Computed values

We ran PBEsol on orthorhombic Pb$_{8}$Sn$_{2}$Se$_{3}$S$_{3}$Te$_{4}$ [Amm2] (remark: doubtful: the cell and its end members may not have kept one structure) and found that its energy of mixing ΔE$_{mix}$ (reference states: Pb$_{4}$SnSe$_{3}$Te$_{2}$ and Pb$_{4}$SnS$_{3}$Te$_{2}$, both in space group I4mm) is 4.297 meV atom⁻¹.